First-principles data

According to HSE06 hybrid DFT, MgV4O8 [Cm] has a valence-band density-of-states effective mass of 7.5 mₑ and a valence-band effective DOS at 300 K of 5.1e+20 cm⁻³.